Calculated properties

1. Na<sub>2</sub>Ta<sub>6</sub>C<sub>7</sub> [R-3m]: r2SCAN unit-cell volume (hexagonal axes, 45 atoms) 579.1 Å³
2. AlBiSe<sub>2</sub> [C2/c]: PBEsol unit-cell volume (Z = 4) 394.8 Å³
3. Mg2Cd3S4Se [Imm2]: WC unit-cell volume 496.8 Å³, number of formula units Z 2, volume per atom 24.84 Å³
4. RbCl2 [I4/mmm]: WC unit-cell volume (Z = 4) 418.0 Å³, volume per atom 34.84 Å³
5. U<sub>2</sub>OsIr<sub>5</sub> [P4/mmm]: r2SCAN unit-cell volume (Z = 1) 129.8 Å³
6. perovskite MnVO<sub>3</sub> [Pnma]: r2SCAN+U unit-cell volume 200.0 Å³, number of formula units Z 4
7. Zn<sub>5</sub>Bi [P6/mmm]: r2SCAN unit-cell volume 106.5 Å³, number of formula units Z 1
8. YZr<sub>2</sub>N<sub>3</sub> [I4/mmm]: r2SCAN unit-cell volume 153.6 Å³, number of atoms in the cell 12
9. YScSi2O7 [C2/m]: MACE-MPA-0 (machine-learned potential) unit-cell volume 552.8 Å³, number of atoms in the cell 44
10. SiGeO<sub>4</sub> [I-4]: r2SCAN unit-cell volume 184.1 Å³, number of formula units Z 2
11. SmScSe<sub>3</sub> [Pnma]: HSE06 unit-cell volume 495.0 Å³, number of atoms in the cell 20
12. ordered MgS<sub>0.25</sub>Te<sub>0.5</sub>Se<sub>0.25</sub> [Pm]: TM unit-cell volume (8 atoms) 226.6 Å³
13. LuNi [I41/amd]: r2SCAN unit-cell volume (Z = 8) 296.0 Å³
14. Y<sub>2</sub>Ru<sub>3</sub>Al [P6<sub>3</sub>/mmc]: r2SCAN unit-cell volume (12 atoms) 216.4 Å³, volume per atom 18.03 Å³
15. NiAgIn<sub>2</sub> [P-3m1]: PBEsol unit-cell volume (Z = 1) 77.84 Å³
16. Fe3AlB [Pm-3m]: PBEsol unit-cell volume 53.84 Å³, number of formula units Z 1
17. CoNi [P6<sub>3</sub>/mmc]: r2SCAN unit-cell volume 84.64 Å³, number of formula units Z 4
18. LiCrV2O4 [Cmmm]: r2SCAN+U unit-cell volume 153.1 Å³, number of atoms in the cell 16
19. YTlO3 [R32]: PBEsol unit-cell volume (hexagonal axes) 433.7 Å³, number of formula units Z 6
20. Ruddlesden-Popper BaLa<sub>2</sub>Fe<sub>2</sub>O<sub>7</sub>: r2SCAN+U unit-cell volume (24 atoms) 322.8 Å³
21. CuBSi4N4 [P-43m]: r2SCAN unit-cell volume (10 atoms) 245.6 Å³, volume per atom 24.56 Å³
22. ordered Al<sub>0.25</sub>Ga<sub>0.75</sub>P<sub>0.5</sub>As<sub>0.5</sub> [Pm]: vdW-DF unit-cell volume 188.6 Å³, number of atoms in the cell 8
23. GdFe3(BO3)4 [R32]: r2SCAN+D3 unit-cell volume (hexagonal axes, 60 atoms) 597.6 Å³
24. potassium germyl [R3m]: r2SCAN unit-cell volume (hexagonal axes, Z = 3) 255.9 Å³, volume per atom 17.06 Å³
25. wurtzite boron phosphide [P6<sub>3</sub>mc]: GFN1-xTB (tight binding) unit-cell volume (4 atoms) 47.93 Å³, volume per atom 11.98 Å³
26. V<sub>2</sub>MoTe<sub>6</sub> [P-6m2]: rev-vdW-DF2 unit-cell volume 234.4 Å³, number of formula units Z 1
27. Ni<sub>8</sub>Sn [I4/mmm]: PBEsol unit-cell volume 202.9 Å³, number of atoms in the cell 18, volume per atom 11.27 Å³
28. sphalerite zinc telluride: r2SCAN unit-cell volume (Z = 4) 226.6 Å³
29. Mg<sub>6</sub>CdIn [P-6m2]: PBEsol unit-cell volume 172.8 Å³, number of atoms in the cell 8, volume per atom 21.61 Å³
30. SrAgPb [P-62m]: HSE06 unit-cell volume (9 atoms) 258.8 Å³
31. Ca<sub>2</sub>Fe<sub>2</sub>Ge<sub>2</sub>N [C2/m]: r2SCAN unit-cell volume 228.1 Å³, number of atoms in the cell 14, volume per atom 16.29 Å³
32. Cs<sub>3</sub>PmDy<sub>2</sub>Te<sub>6</sub> [C2/m]: r2SCAN+rVV10 unit-cell volume (Z = 2) 943.0 Å³, volume per atom 39.29 Å³